Simulation summary

a-Zr₁₈.₁₈Al₁₈.₁₈O₆₃.₆₄, C at the Al position (C_Al) by HSE06 (remark: this method failed its lab check; a learned potential made the glass) => site-to-site spread (1σ) of the (+1/0) transition level above the valence band maximum 0.56 eV, site-to-site spread (1σ) of the (0/-1) transition level above the valence band maximum 0.41 eV, site-to-site spread (1σ) of the (+1/-1) transition level above the valence band maximum 0.41 eV
MgGa₂SiN₄ (Pmn2₁, no. 31) by HSE06 => theoretical E_g 4.45 eV
SnGe₂O₆ (C2/c, no. 15) by r²SCAN => Sn-projected mean phonon frequency 206 cm^-1, Ge-projected mean phonon frequency 303 cm^-1, O-projected mean phonon frequency 481 cm^-1
Au₃InSb₂ (I4/mmm, no. 139) by r²SCAN => heat of formation -0.10 eV per atom
MgGa9Al2 (P6/mmm) by r²SCAN => hyperbolic bandwidth 0.00 eV, mean ε2 over 800–2500 nm (interband only, no Drude term) 117
barium magnesium fluoride (Cmcm, no. 63) by r²SCAN => CBM effective mass 0.52 mₑ
I-42d ZnSnSb2(110) on F-43m ZnTe(110) by r²SCAN+rVV10 with dielectric-dependent hybrid r²SCAN band edges (remark: not checked against measurements) => valence band offset E_v(ZnSnSb₂) − E_v(ZnTe) 0.95 eV, conduction band offset E_c(ZnSnSb₂) − E_c(ZnTe) -1.03 eV
TlVO(SO4)2 (P212121), Cl on O's site, site 4a at 0.21 0.23 0.62, in the growth that favours it most by r²SCAN with HSE06 band edges (remark: further charges may be stable) => ΔH_f (E_F = E_VBM + E_g/2) 1.20 eV
Tl₂AgCu₂F₇ (I4/mmm, no. 139) by r²SCAN => heat of formation -1.74 eV per atom
AuInSn₂ (P4/mmm, no. 123) by HSE06 => frequency of the lowest Γ-point optical mode (negative values denote imaginary frequencies) 34.21 cm^-1
TiGe₂/BeTe(001) Schottky junction by r²SCAN => interfacial energy σ 0.957 J/m²
1T-hafnium diselenide by HSE06+D3(BJ) => theoretical width of the largest electronic gap close to E_F 1.161 eV, theoretical energy gap between occupied and unoccupied states 1.161 eV; vs experiment: band gap 1.13 eV (n-type)
Ag₃IrF₆ (P2₁/c, no. 14) by r²SCAN shifted to the HSE06 gap => refractive index extrapolated to infinite wavelength 1.80, electronic contribution to the dielectric constant 3.25, n at 589 nm 1.87, birefringence Δn at long wavelengths 0.015, refractive-index anisotropy at 589 nm 0.044, direct optical absorption onset E_onset at 1 μm⁻¹ 2.63 eV
Sc3Co2In4 (P-6) by r²SCAN => saturation magnetisation μ_0M_s 0.045 T, spin polarization ratio at the Fermi level -35 %
HgZn₇S₆Te₂ (P3m1, no. 156), (0001)-plane biaxial strain: +1% by PBEsol => frequency of the lowest Γ-point optical mode (negative values denote imaginary frequencies) 21.73 cm^-1, directionally averaged lattice thermal conductivity κ_L at 300 K 3.754 W/(m·K), lattice thermal conductivity perpendicular to the c axis at 300 K 4.620 W/(m·K), average lattice thermal conductivity of the isotopically pure crystal at 300 K 3.850 W/(m·K)
Sc(TeO₃)Cl (Pnma, no. 62) by r²SCAN => energy above the ground-state hull 0.0 meV atom⁻¹, atomization energy per atom 4.92 eV per atom, ρ 4.09 g/cm3, ΔE_f with SOC -2.224 eV per atom
Tl₂Sm₂NpS₆ (C2/m, no. 12) by r²SCAN+rVV10 shifted to the HSE06 gap (remark: 4f levels left out) => theoretical optical absorption onset relative to E_g 0.40 eV, direct optical absorption onset E_onset at 10 μm⁻¹ 3.39 eV, absorption coefficient at 589 nm from direct transitions 0.00 per μm, theoretical maximum power conversion efficiency of a 0.5 μm thick solar cell from direct absorption 9.2 %
NaHF2 (I4/mcm), holes by HSE06 + spin-orbit coupling => thermoelectric power at 900 K and a carrier density of 1e+18 cm⁻³ 943 μV/K, thermoelectric power at 900 K and a carrier density of 1e+19 cm⁻³ 744 μV/K, thermoelectric power at 900 K and a carrier density of 1e+20 cm⁻³ 546 μV/K, thermoelectric power at 900 K and a carrier density of 1e+21 cm⁻³ 347 μV/K
Sr₃SiO₅(110) (P4/ncc) with a Ta₄AlC₃(0001) (P6₃/mmc) overlayer by r²SCAN+rVV10 with HSE06 band edges (remark: this method failed a lab check: a barrier's change between two metals on one substrate) => Schottky barrier to the conduction band 3.06 eV, Schottky barrier to the valence band 2.55 eV
Pd6ZnAl (P4/mmm) by r²SCAN => Pd 4d contribution to N(E_F) in states per eV per Pd atom 0.94, Zn 3d contribution to N(E_F) in states per eV per Zn atom 0.016, Al 3p contribution to N(E_F) in states per eV per Al atom 0.13
Na₃BiO₃ (I4̄3m, no. 217), free holes by r²SCAN + spin-orbit coupling (remark: The holes are so heavy that they may hop rather than move in bands, which the calculation assumes) => thermoelectric power at 600 K and a carrier density of 1e+18 cm⁻³ 843 μV/K, thermoelectric power at 600 K and a carrier density of 1e+19 cm⁻³ 645 μV/K, thermoelectric power at 600 K and a carrier density of 1e+20 cm⁻³ 446 μV/K, thermoelectric power at 600 K and a carrier density of 1e+21 cm⁻³ 244 μV/K
amorphous 43.8ZnO–31.2GeO₂–20.8SiO₂–4.2In₂O₃ (mol%) by r²SCAN+rVV10 (remark: a learned potential made the glass) => dielectric constant (electronic part) 3.21, ε(0) 9.29
TaNiIr (P6₃/mmc, no. 194) by r²SCAN => C11 464 GPa, C12 278 GPa, C13 140 GPa, C33 572 GPa, C44 84.2 GPa
YGaAl₂N₄ (Pmm2, no. 25) by r²SCAN+D3(BJ)-ATM => frequency of the lowest Γ-point optical mode (negative values denote imaginary frequencies) 131.4 cm^-1, one-third of the trace of the high-frequency dielectric tensor 5.393, polarization-averaged long-wavelength refractive index 2.322